DFT results

As<sub>2</sub>Ba<sub>2</sub>Ca<sub>2</sub>O (I4/mmm) was studied in r²SCAN+rVV10 and r²SCAN, where its electron Frohlich coupling equals 1.02, its electron polaron binding equals 29 meV, its electron polaron mass equals 0.29 m_e, its hole Frohlich coupling equals 1.22, its hole polaron binding equals 35 meV and its hole polaron mass equals 0.44 m_e.
Cu<sub>3</sub>NaTe<sub>2</sub> (R-3m) was studied in r²SCAN, where its electron Frohlich coupling equals 0.561, its electron polaron binding equals 8.0 meV, its electron polaron mass equals 0.12 m_e, its hole Frohlich coupling equals 1.75, its hole polaron binding equals 26 meV and its hole polaron mass equals 1.9 m_e.
Within r²SCAN, AlCu<sub>2</sub>O<sub>4</sub>Sc (P-3m1) is found to have an electron Frohlich coupling of 1.02, an electron polaron binding of 79 meV, an electron polaron mass of 0.79 m_e, a hole Frohlich coupling of 2.56, a hole polaron binding of 206 meV and a mean longitudinal polar phonon of 77 meV.
InO<sub>8</sub>P<sub>2</sub>Sc (I-4m2) was studied in r²SCAN, where its electron Frohlich coupling equals 2.05, its electron polaron binding equals 155 meV, its electron polaron mass equals 0.82 m_e, its hole Frohlich coupling equals 4.83, its hole polaron binding equals 387 meV and its mean longitudinal polar phonon equals 73 meV.